Computed values

* PoSe$_3$ (P2/m): HSE06 with spin-orbit coupling band gap by HSE06 with spin-orbit coupling 0.07 eV, inversion energy by HSE06 (negative if inverted) -0.17 eV, topological band gap by HSE06 0.07 eV